monoclinic Al₃NiSc (P2₁/m, No. 11) by r2SCAN -> first-neighbor distance r(Ni–Al) 2.35 Å, first-neighbor distance r(Sc–Ni) 2.87 Å
YScRh2 (P4/mmm) by r2SCAN -> first-neighbor distance r(Sc–Rh) 2.87 Å, first-neighbor distance r(Y–Rh) 2.87 Å
monoclinic As₄CeCs₂In₂ (C2/m, No. 12) by r²SCAN+rVV10 -> first-neighbor distance r(In–As) 2.60 Å, first-neighbor distance r(Ce–As) 2.93 Å, first-neighbor distance r(Cs–As) 3.73 Å
orthorhombic C₄H₁₂Si (Pnma, No. 62) by r²SCAN+rVV10 -> first-neighbor distance r(C–H) 1.09 Å, first-neighbor distance r(Si–C) 1.87 Å
monoclinic Br₂CdGa₂I₂ (C2/m, No. 12) by r²SCAN+rVV10 -> first-neighbor distance r(Cd–Br) 2.81 Å, first-neighbor distance r(Ga–Br) 2.88 Å, first-neighbor distance r(Cd–I) 2.97 Å
hexagonal Br₆Eu₄O (P6₃mc, No. 186) by r²SCAN+rVV10 -> first-neighbor distance r(Eu–O) 2.34 Å, first-neighbor distance r(Eu–Br) 3.06 Å
Y3IrAg (Fmmm) by r2SCAN -> shortest Ag–Ag bond length 2.65 Å, first-neighbor distance r(Y–Ir) 2.86 Å
orthorhombic RhV₆W (Cmmm, No. 65) by r2SCAN -> first-neighbor distance r(V–W) 2.58 Å, shortest V–V bond length 2.59 Å, first-neighbor distance r(V–Rh) 2.61 Å
Ca8Mg2Al (Imm2) by r2SCAN -> first-neighbor distance r(Ca–Al) 3.21 Å, first-neighbor distance r(Ca–Mg) 3.31 Å
triclinic C₁₆H₁₅NO₂ (P-1, No. 2) by r²SCAN+rVV10 -> first-neighbor distance r(C–H) 1.08 Å, first-neighbor distance r(C–O) 1.21 Å, shortest C–C bond length 1.34 Å, first-neighbor distance r(C–N) 1.40 Å
cubic CCu₃Zr₃ (Fd-3m, No. 227) by r2SCAN -> first-neighbor distance r(Zr–C) 2.27 Å, shortest Cu–Cu bond length 2.56 Å
orthorhombic Sc₅Si₂Te₂ (Cmce, No. 64) by r2SCAN -> shortest Si–Si bond length 2.67 Å, first-neighbor distance r(Sc–Si) 2.76 Å, first-neighbor distance r(Sc–Te) 2.96 Å
rhombohedral Al₂As₂Sr (R-3m, No. 166) by r²SCAN+rVV10 -> first-neighbor distance r(Al–As) 2.53 Å, first-neighbor distance r(Sr–As) 3.12 Å
monoclinic CoIr₅ (C2/m, No. 12) by r2SCAN -> shortest Ir–Ir bond length 2.66 Å, first-neighbor distance r(Co–Ir) 2.67 Å
tetragonal CoGeLaSi₂ (I4mm, No. 107) by r2SCAN -> first-neighbor distance r(Co–Si) 2.28 Å, first-neighbor distance r(Co–Ge) 2.35 Å, first-neighbor distance r(La–Ge) 3.06 Å
rhombohedral AlLa₃Ni₈ (R3m, No. 160) by r2SCAN -> shortest Ni–Ni bond length 2.44 Å, first-neighbor distance r(Ni–Al) 2.73 Å, first-neighbor distance r(La–Ni) 2.82 Å
Sr4Fe3MoO12 (P4/mmm) by r²SCAN+U -> first-neighbor distance r(Fe–O) 1.89 Å, first-neighbor distance r(Mo–O) 1.90 Å, first-neighbor distance r(Sr–O) 2.70 Å
orthorhombic Au₃Ta (Pmmn, No. 59) by r2SCAN -> shortest Au–Au bond length 2.78 Å, first-neighbor distance r(Ta–Au) 2.81 Å
Ba2Ca2Mg3 (Cmmm) by r2SCAN -> first-neighbor distance r(Ca–Mg) 3.44 Å, first-neighbor distance r(Ba–Mg) 3.75 Å
Hg2GaBr (P21/m) by r²SCAN+rVV10 -> first-neighbor distance r(Ga–Br) 2.81 Å, shortest Hg–Hg bond length 3.07 Å
monoclinic Bi₂CeSe₆Tl₃ (C2/m, No. 12) by r²SCAN+rVV10 -> first-neighbor distance r(Bi–Se) 2.94 Å, first-neighbor distance r(Ce–Se) 2.98 Å, first-neighbor distance r(Tl–Se) 3.26 Å
tetragonal MoSb₄V₄ (I4/m, No. 87) by r2SCAN -> first-neighbor distance r(V–Sb) 2.70 Å, first-neighbor distance r(V–Mo) 2.77 Å
trigonal AcFeO₆Pt (P312, No. 149) by r²SCAN+U -> first-neighbor distance r(Fe–O) 1.88 Å, first-neighbor distance r(Pt–O) 2.00 Å, first-neighbor distance r(Ac–O) 2.50 Å
cubic Ni₄ScZn (F-43m, No. 216) by r2SCAN -> shortest Ni–Ni bond length 2.35 Å, first-neighbor distance r(Ni–Zn) 2.77 Å, first-neighbor distance r(Sc–Ni) 2.78 Å